| Formula | Space group | Case | Functional | Energy change upon H₂O adsorption on a metal or metalloid ion [eV] |
|---|---|---|---|---|
| Ni₁₃OsO₁₄ | R3̄ | (31̄2̄4) facet, on: cation | r²SCAN+U | -0.97 |